Calculated properties

MgCu2ZnO4 in Pm / DFT (PBEsol) / unit cell volume 92.27 Å³ / number of formula units Z 1
Nb2CN in P4/mmm / DFT (PBEsol) / unit cell volume (4 atoms) 43.04 Å³
CoPt4Pd in P4/mmm / EAM (force field) / cell volume 85.41 Å³ / number of formula units Z 1 / volume per atom 14.23 Å³
PdNi in P-6m2 / AM05 / cell volume 25.40 Å³ / number of formula units Z 1